| Formula | Space group | Method | Electron effective mass m* [m₀] |
|---|---|---|---|
| Li3NpS3 | R-3 | r²SCAN | 9.60 |